We ran PBEsol+DMFT on CaCu2O3 (Pmmn) ((001) biaxial strain, ε = +0.5%) and found that its maximum dynamically screened moment of a d shell in the paramagnetic state is 0.822 Bohr magnetons and its largest instantaneous d-electron local moment is 0.930 Bohr magnetons. When ScAuGaAl (Pmmm) is calculated with r2SCAN, the interband contribution to ε2 at 0.5 eV is 27, the interband contribution to ε2 at 0.75 eV is 34, the interband contribution to ε2 at 1 eV is 37, the interband contribution to ε2 at 1.25 eV is 24, the interband contribution to ε2 at 1.5 eV is 21 and the interband contribution to ε2 at 2 eV is 19. When Dy6In2C (Fm-3m) is calculated with r2SCAN, with independent particles, the film k at 365 nm is 2.01 and the optical constant n of the film at a wavelength of 365 nm is 2.17. When SrZrSb2 (R-3m) is calculated with MS2 (remark: doubtful: it includes the strain energy of another functional's geometry), the heat of formation is -0.85 eV per atom. We ran r2SCAN on CaRh3O4 (Pm-3n) and found that its incompressibility K is 213 GPa. We ran r2SCAN shifted to the HSE06 gap on BaSrSi (Pnma) and found that its calculated optical absorption onset relative to Eg is 0.02 eV, its E_onset (direct absorption, α = 10/μm) is 1.38 eV, its 589 nm absorption coefficient due to k-conserving transitions is 44 per μm and its limiting efficiency of a 0.5-micrometre-thick solar cell based on the direct absorption spectrum is 6.8 %. When the (110) surface of YHfAu4 (P4/mmm) (ending in YHfAu4 over YHfAu4) is calculated with r2SCAN, the isotropic surface stress f (tensile positive) is 2.6 N/m. When RbSrGeCl5 (C2/c) is calculated with r2SCAN+rVV10, the heat of formation is -1.97 eV per atom. We ran r2SCAN with HSE06 band edges on Se on the Si site in Ga2SiSe (I-42d) (optimal growth conditions for forming the defect) (remark: further charges may be stable) and found that its charge-state +2 formation energy (EF at the VB maximum) is -0.67 eV and its charge-state 0 formation energy (EF at the VB maximum) is 2.24 eV. We ran LDA on ordered In0.5Ga0.5 (Cmcm) and found that its calculated energy gap is 0.00 eV. We ran r2SCAN on the (001) surface of TaFeGe (Pnma) (ending in Fe over Ge) and found that its surface relaxation Δz of the outer Fe atoms (relative to the slab center, outward positive) is -0.16 Å. We ran r2SCAN on Cs2SiF6 (Fm-3m) and found that its low-frequency dielectric constant is 4.9. We ran r2SCAN+rVV10 on LiHg2I (Cmcm) and found that its 400–700 nm absorption cross section per volume of a sphere in water in the small-particle limit is 22 μm²/μm³ and its 700–1350 nm absorption cross section per volume of a sphere in water in the small-particle limit is 4.5 μm²/μm³. When Sn2(SO4)3 (P-1) is calculated with r2SCAN, the distance to the convex hull is 1 meV per atom, the cohesive energy per atom is 4.38 eV per atom, the ρ is 3.76 g cm⁻³ and the formation energy with SOC is -1.466 eV per atom. We ran HSE06 on SrCaPdO3 (Imm2) and found that its calculated direct gap Eg^dir is 2.41 eV and its calculated band gap in the presence of spin-orbit coupling is 2.15 eV. When BaMg2AsBi (P3m1) (Cm order with 50% unlike pairs) is calculated with PBEsol, the calculated energy gap is 0.54 eV.